First-principles data

zinc hexathiohypodiphosphate (C2/m) | r2SCAN+rVV10 | cell volume V: 395.8 Å³ | number of atoms in the cell: 20
Ba₂Cu₃O₅ (Cmmm) | DFT-PBEsol | cell volume V (20 atoms): 292.3 Å³ | volume per atom: 14.62 Å³
Sr₂Ca₃Ga₅Si₅ (P6̄m2) | DFT-r2SCAN | cell volume V: 336.3 Å³ | number of atoms in the cell: 15 | volume per atom: 22.42 Å³
ZrFe₂Sb (P6₃/mmc) | DFT-r2SCAN (remark: not the ground state) | cell volume V: 135.5 Å³ | number of formula units Z: 2
In₂AsP (Imma) | PET-OMAD-S (machine-learned potential) | cell volume V (32 atoms): 687.2 Å³
Sc₄BiS₂ (R3̄m) | DFT-r2SCAN | cell volume V (hexagonal axes): 447.5 Å³ | number of atoms in the cell: 21
Ba₄TiIr₂O₁₂ (R3̄m) | DFT-r2SCAN | cell volume V (hexagonal axes, 57 atoms): 777.5 Å³
Re₂S₃Se (Cm) | DFT (LDA) | cell volume V: 213.5 Å³ | number of formula units Z: 2